SbO(AsO4) (C2/c) by r2SCAN → magnetic moment 0.00 μB/atom
RbGeSb (P63mc), no spin by r2SCAN+rVV10 → density 4.63 g/cm³, cohesive energy 2.88 eV/atom
Rb2SiF6 (Fm-3m) by HSE06 → theoretical band gap 9.59 eV
Ca2RhOsO6 (P21/c) by r2SCAN → density 6.81 g/cm³, energy above competing phases 7 meV/atom, cohesive energy 5.50 eV/atom
LiBiO2 (P4mm), +1.5% biaxial strain in the (100) plane by PBE → theoretical smallest direct gap 1.567 eV
BaPdF4 (I4/mcm) by r2SCAN+rVV10 → density 5.20 g/cm³, energy above competing phases -4 meV/atom, cohesive energy 4.54 eV/atom [lab value: density = 5.17 g/cm³ (KBrF4 type, pycnometry)]
Mg2Pt (I4/mcm) by linear response in PBEsol → electron-phonon coupling λ 0.19
NiAsSe (P213) by PBE → density 6.96 g/cm³, energy above competing phases -26 meV/atom, cohesive energy 3.74 eV/atom, states at Fermi level 0.53 per eV per atom [lab value: NiAsSe (jolliffeite, Pa-3): density = 7.1 g/cm³ (calculated from X-ray cell)]